Simulation summary

orthorhombic PtSiSb (Pbca, orthorhombic), electrons by r²SCAN + SOC (remark: The undoped crystal's own electrons and holes change the coefficient by 10 μV/K or more up to 10¹⁸ per cm³ at 300 K, up to 10²⁰ at 600 K and up to 10²⁰ at 900 K, and the second set's often at heavier doping and lower temperature too. Those values, of which some even have their sign reversed, hang on the gap, and on giving electrons and holes the same relaxation time. HSE06 gives these bands a gap of 0.40 eV) => maximum power factor per unit relaxation time (PF/τ) at room temperature 10 ×10¹⁰ W/(m K² s), maximum power factor per unit relaxation time (PF/τ) at 600 K 28 ×10¹⁰ W/(m K² s), maximum power factor per unit relaxation time (PF/τ) at 900 K 46 ×10¹⁰ W/(m K² s)
hexagonal SrPd₆Sb₄ (P6̄m2, hexagonal) by r²SCAN => volume-normalised absorption cross-section of a small spherical particle in water over 400–700 nm 24 μm²/μm³, volume-normalised absorption cross-section of a small spherical particle in water over 700–1350 nm 5.9 μm²/μm³
monoclinic InBr₂Cl (C2, monoclinic) by HSE => calculated band gap Eg 3.86 eV
hexagonal Cd₃N₂ (P6₃/mmc, hexagonal) by PBEsol+D3(BJ) => ΔEf 0.51 eV/atom; vs measured: Cd3N2 (Ia-3): formation enthalpy 158 kJ/mol, or 0.328 eV/atom (298 K)
CaPt2GeSi (P4/nmm) by r²SCAN => average partial charge on calcium by Bader partitioning 1.44 e, average partial charge on platinum by Bader partitioning -1.40 e, average partial charge on germanium by Bader partitioning 0.29 e, average partial charge on silicon by Bader partitioning 1.07 e
2H-PbI₂ by r²SCAN + SOC => intrinsic carrier concentration ni at T = 900 K 1.8e+15 cm^-3
SrB6 (Pm-3m) by r²SCAN => volumetric mass density 3.44 g/cm^3, decomposition energy (negative if stable) -254 meV per atom, cohesive energy Ec 6.09 eV/atom, total density of states (TDOS) at EF 0.01 per eV per atom; vs measured: density 3.39 g/cm³
trigonal CaCd₂Sb₂(0001)/rhombohedral FeBO₃(0001) interface by r²SCAN+rVV10 => W_sep 0.84 J/m2, shortest nearest-neighbor distance across the interface 2.30 angstrom, interfacial dipole shift -2.02 eV
tetragonal Nb₅W₄Mo (P4/mmm, tetragonal) by r²SCAN => V/N 16.8 Å³/atom
cubic BaLa₂O₄ (Fd3̄m, cubic), H at an interstitial site (Hᵢ), in the growth that favours it most by r²SCAN with HSE06 band edges => formation energy for EF in the middle of the band gap 0.69 eV
cubic SrFeO₃, +3% biaxial strain in the (110) plane, other dimensions held by r²SCAN => lowest optical phonon frequency at Γ (imaginary shown as negative) 94.27 cm⁻¹
monoclinic Zn₂RhF₈ (C2/m, monoclinic) by r²SCAN => me* at 4° from [101̄] 18 m0, effective electron mass at 28° to the ab-plane normal 23 m0, effective electron mass in the b direction 29 m0
hexagonal YScAl₆ (P6̄m2, hexagonal) by PET-OMat-S (machine-learned potential) => lowest optical phonon frequency at Γ (imaginary shown as negative) 139.8 cm⁻¹
rhombohedral Ag₄Mn₃O₈ (R32, rhombohedral) by r²SCAN+U => m* of holes parallel to the (001) plane 4.5 m0, mh* along c 2.9 m0
tetragonal SrAuGa₃ (I4mm, tetragonal), on the lattice of SrNiGa3 by r²SCAN => mean density of states in a window of roughly ±0.2 eV centred on EF 0.325 states/eV per atom, orientationally averaged unscreened plasma frequency 6.041 eV, intraband plasma frequency ωp (E ∥ ab) 6.323 eV, c-axis unscreened plasma energy 5.433 eV, orientation-averaged ρλ product 12.55 10⁻¹⁶ Ω m², in-plane ρλ product 11.18 10⁻¹⁶ Ω m²
tetragonal Mg₂Ir (I4/mcm, tetragonal) by r²SCAN => spectral reflectance R(λ) at 450 nm 38 %, spectral reflectance R(λ) at 550 nm 42 %, spectral reflectance R(λ) at 633 nm 48 %, spectral reflectance R(λ) at 650 nm 48 %